Computed values

Formula, Space group, Case, Theory, Computed Eg [eV]
RbBeI3, C2/m, "(001) surface, 18.0 Å film", HISS, 5.4